Simulation summary

Calculations on Rb3NpO4 (P2/c) with r2SCAN+U yield a shortest Np–O bond length of 2.05 angstrom and a shortest Rb–O bond length of 2.71 angstrom.
With r2SCAN+U with the gap of G0W0@r2SCAN, with independent particles, we obtain for Cu2CdO4 (I41/a) (gap: G0W0, wavelength: 365, period: 100, width: 30, height: 150) a film RI at 365 nm of 3.40.
With r2SCAN+rVV10, we obtain for wurtzite magnesium telluride an electron effective mass of 0.20 m0.
Calculations on TaRhIrPd (Pmmm) with r2SCAN meta-GGA yield a CIELAB lightness L* of 82, an a* of -2, a CIE b* of -1 and a C* of 2.
Calculations on MgScIrNi (F-43m) with HSE06 hybrid DFT yield a mean atomic volume of 15.2 A^3/atom.
Calculations on CaLaPtAg (Amm2) with r2SCAN meta-GGA yield a ΔHf of -0.75 eV atom⁻¹.
With r2SCAN+rVV10, we obtain for amorphous SiO0.959N0.694 (remark: a learned potential made the glass; the cells have voids; this method failed its lab check; its conductivities tend to be low) a κAF(100 K) of 0.429 W/m-K, a κAF(150 K) of 0.650 W/m-K, a κAF(200 K) of 0.813 W/m-K, a κAF(250 K) of 0.935 W/m-K, a κAF(400 K) of 1.16 W/m-K and a κAF(500 K) of 1.24 W/m-K.
With r2SCAN meta-GGA, we obtain for CuPtF6 (R-3) (+2% uniaxial deformation along [0001], cell otherwise fixed) a mean density of states in a window of roughly ±0.2 eV centred on EF of 0.641 states/eV per atom, a near-EF spin polarization of -100 %, a maximum local spin moment of 0.794 μ_B, a strain energy of 1.410 meV atom⁻¹ and a longitudinal stress in uniaxial tension (+) or compression (−) of 1.953 GPa.
Calculations on the (001) face of KCuO (I4/mmm) with r2SCAN+rVV10 yield a surface energy per unit area of 0.43 J/m^2.
Calculations on the (010) face of Na4Ag4GaAl7O16 (P1) with r2SCAN meta-GGA yield a surface energy per unit area of 1.25 J/m^2.
With r2SCAN meta-GGA, we obtain for Ni2MnGa (Fm-3m) a square root of the Fermi-surface average of v_F² of 4.94 10⁵ m/s, an unscreened plasma frequency along a of 6.73 eV, a plasma energy along the b direction of 6.73 eV and an ωp (E ∥ c) of 6.73 eV.
With PBEsol+SOC, we obtain for L10 NiFe (P4/mmm) a mean density of states in a window of roughly ±0.4 eV centred on EF of 0.826 states/eV per atom, a maximum local spin moment of 2.561 μ_B and a maximum absolute local orbital moment of 0.052 μ_B. Measurements on Fe0.5Ni0.5 (alloy, Fm-3m) find an ordered moment of 2.6 μB (for Fe, neutron diffraction and magnetometry).
Calculations on ZnS (P63mc) (at 10 GPa) with r2SCAN meta-GGA yield a lowest zone-centre optic mode frequency (negative when imaginary) of 19.21 1/cm, a mean clamped-ion dielectric constant of 5.481, a directionally averaged long-wavelength refractive index of 2.341 and an extraordinary minus ordinary refractive index of 0.004. Experiment gives ZnS (phase not stated) at ambient pressure an electronic permittivity of 5.13 (single crystal, square of refractive index extrapolated to long wavelength, prism refraction) and a refractive index of 2.4 (approximate). Experiment gives ZnS (wurtzite, P63mc) at ambient pressure a size of the birefringence of 0.004 (single crystal, at 1400 nm).
With r2SCAN with HSE06 band edges, we obtain for the point defect Ta_Mg in MgTa2O6 (magnesium tantalate) (Pbcn) (under the most favorable growth conditions for the defect) (remark: further charges may be stable) a defect formation energy with EF halfway between the VBM and CBM of -3.28 eV.
Calculations on Hf2TiN3 (Immm) with r2SCAN meta-GGA yield a DOS at EF with SOC of 0.28 per eV per atom and a binding energy per atom relative to free atoms (SOC included) of 7.06 eV atom⁻¹.
With r2SCAN meta-GGA, we obtain for Ca2IrCu3Ge4 (P-4m2) an optical dielectric constant (real part, 633 nm) of -10 and an imaginary part of the dielectric constant at a wavelength of 633 nm of 10.
Calculations on a two-dimensional crystal of HfTaSe2Te2 (P2/m) (3 layers thick) with rVV10 yield a mean density of states in a window of roughly ±0.2 eV centred on EF of 0.488 states/eV per atom.
With r2SCAN+rVV10 with HSE06 band edges, we obtain for cubic CaO(100)/orthorhombic Na2PtO2(001) a VBO (CaO relative to Na2PtO2) of -1.00 eV and a CBO (CaO relative to Na2PtO2) of 1.12 eV.
Calculations on ordered Mg0.8Zn0.2O (C2/m) with r2SCAN meta-GGA yield a cell parameter a of 9.876 angstrom, a lattice constant b of 2.980 angstrom, a c of 7.295 angstrom, a crystallographic density Dx of 4.313 g/cm^3, an average nearest-neighbor distance of 2.097 angstrom and a conventional-cell β of 119.5 degrees.
With EAM (force field), we obtain for AlAg2 (I4/mmm) (remark: doubtful: it relaxed to a cell whose proportions differ from the given one's by over 8%) a lowest zone-centre optic mode frequency (negative when imaginary) of 131.2 1/cm.
With r2SCAN meta-GGA, we obtain for La2YCoSn (P4/mmm) a maximum ρλ over the transport axes of 22.3 ×10⁻¹⁶ Ω m².
Calculations on the point defect N_Se in antifluorite sodium selenide with r2SCAN+rVV10 with HSE06 band edges yield a (+2/+1) double donor level above the valence band of 0.38 eV, a (+2/+1) double donor level below the conduction band of 2.67 eV, a (+1/0) donor level above the valence band of 0.87 eV, a (+1/0) donor level below the conduction band of 2.17 eV, a (0/-1) acceptor level above the valence band of 2.33 eV and a (0/-1) acceptor level below the conduction band of 0.72 eV.
With PET-OMat-S (machine-learned potential), we obtain for CuZr2As3 (P-4m2) an elastic modulus C44 of 17.81 GPa, a ν (Hill average) of 0.367, an aggregate compressional wave velocity VP of 4.597 km s⁻¹, an isotropic aggregate VS of 2.107 km s⁻¹ and a Debye temperature ΘD from the average sound velocity of 266.4 K.
With HSE06 hybrid DFT, we obtain for HfIrCuIn (F-43m) a ΔHf of -0.53 eV atom⁻¹.